Calculated properties

AlInN2 (No. 33) | r2SCAN+rVV10 | cell volume V: 202.4 Å³ | number of atoms in the cell: 16 | volume per atom: 12.65 Å³
CrIr2 (Pnma) | DFT (r2SCAN) | cell volume V: 163.1 Å³ | number of formula units Z: 4 | volume per atom: 13.59 Å³
Ag2GeS3 (No. 36) | DFT (r2SCAN) | unit cell volume (Z = 4): 536.8 Å³
CN2Nb2Ta (No. 156) | DFT-PBEsol | cell volume: 65.02 Å³ | number of formula units Z: 1
Ge6SeSnTe6 (No. 8) | PET-OMAD-S (machine-learned potential) | conventional cell volume (28 atoms): 733.6 Å³
PbSe2Zn (No. 123) | DFT-PBEsol | unit-cell volume (4 atoms): 94.96 Å³
fluorite-type lutetium dihydride | DFT (r2SCAN) | unit-cell volume: 124.5 Å³ | number of formula units Z: 4
Bi2CMg5 (No. 62) | r2SCAN+rVV10 | volume of the unit cell (Z = 4): 668.2 Å³
Se2SnTeZn2 (No. 164) | SevenNet-l3i5 (machine-learned potential) | unit cell volume (6 atoms): 140.5 Å³
Ir4Rh5 (No. 139) | PET-OMat-S (machine-learned potential) | cell volume V (18 atoms): 256.3 Å³
IrPt7Ni2 (Cm) | DFT-PBEsol | unit cell volume (Z = 2): 282.8 Å³
π-germanium(II) sulfide (No. 198) | r2SCAN+rVV10 | volume of the unit cell: 1370 Å³ | number of formula units Z: 32 | volume per atom: 21.40 Å³
AlAs4GaIn2 (No. 111) | PET-OMat-S (machine-learned potential) | volume of the unit cell: 212.2 Å³ | number of formula units Z: 1
EuTaO4 (europium tantalate) (No. 15) | r2SCAN+rVV10 | unit-cell volume (Z = 4): 301.7 Å³
RuSi (ruthenium monosilicide) (No. 62) | DFT-PBEsol | unit cell volume (8 atoms): 106.3 Å³
KNO3 (Pmmn) | hybrid DFT (HSE06) | cell volume: 145.4 Å³ | number of atoms in the cell: 10